Calculated properties

Task: estimate the r2SCAN result for the (101̄1) Cu₂NiMn₃O₈ surface [R3̄m] (top layer half a layer of Mn, then Cu).
Answer: surface energy per unit area 1.40 J m⁻²